{"formula": "SrTi2Sb2O", "sg": "P4/mmm", "case": "partner: Al(001), face: (0 0 1)", "xc": "DFT-r2SCAN", "W_adh with Al(001) (DFT, r²SCAN) [J m⁻²]": 0.53, "r2SCAN wetting ratio with Al(001)": 0.248, "γ_int with Al(001) (r2SCAN) [J m⁻²]": 1.08}